Simulation summary

At the r2SCAN+U level, IrCu2K2O6 (R-3m) shows a states at Fermi level with spin-orbit coupling of 0.49 per eV per atom. At the r2SCAN meta-GGA level, NdNbO4 (C2/c) shows a percent change of axes for 1 percent of volume (a) of 0.59, a percent change of axes for 1 percent of volume (b) of 0.46 and a percent change of axes for 1 percent of volume (c) of 0.47. According to r2SCAN meta-GGA, the (213) surface of MgGe3P2 (I-4m2) has a surface energy of 0.90 J/m2. According to r2SCAN meta-GGA, PdZr5 (P4/mmm) has a colour CIELAB (L*) of 82, a colour CIELAB (a*) of 1, a colour CIELAB (b*) of 5 and a colour CIELAB (C*) of 5.